Simulation summary

Compound & Symmetry & Functional & Result \\
\hline
monoclinic Zr$_3$NiSi$_4$ & Pm & PBEsol & unit cell volume 131.1 Å³; number of formula units Z 1; volume per atom 16.39 Å³ \\
tetragonal LaMo$_2$Si$_2$C & P4/mmm & r²SCAN+SOC & conventional cell volume 98.31 Å³; number of formula units Z 1 \\